Calculated properties

- SnWTe4 (P-6m2): optB88-vdW conventional cell volume (Z = 1) 181.4 Å³
- cubic PbTiO3 (Pm-3m): optB88-vdW conventional cell volume (5 atoms) 62.13 Å³
- LaAl6 (Pm-3m): rSCAN conventional cell volume 219.8 Å³, number of formula units Z 1
- rock-salt ScN (Fm3̄m, no. 225): DFT (r2SCAN) conventional cell volume 91.00 Å³, number of atoms in the cell 8
- hexagonal BiTeCl (P6₃mc, no. 186): r2SCAN+D3(BJ) conventional cell volume 198.3 Å³, number of formula units Z 2
- tetragonal La₆Co₁₃Bi (I4/mcm, no. 140): DFT (r2SCAN) conventional cell volume (Z = 4) 1533 Å³, volume per atom 19.16 Å³
- triclinic NbSe₂Cl₂ (P1̄, no. 2): rev-vdW-DF2 conventional cell volume 235.5 Å³, number of formula units Z 2, volume per atom 23.55 Å³
- orthorhombic CuSc₃O₅ (Pbam, no. 55): r2SCAN+U conventional cell volume 407.5 Å³, number of atoms in the cell 36